Calculated properties

Compound, Symmetry, Theory, n(Cu 3d) per atom summed over filled states, Normalized first moment of the occupied Cu 3d projected density of states about E_F [eV], n(Zn 3d) per atom summed over filled states, Normalized first moment of the occupied Zn 3d projected density of states about E_F [eV]
Zn2Cu3Ca, Cmcm, DFT (r2SCAN), 9.8, -3.11, 10, -7.56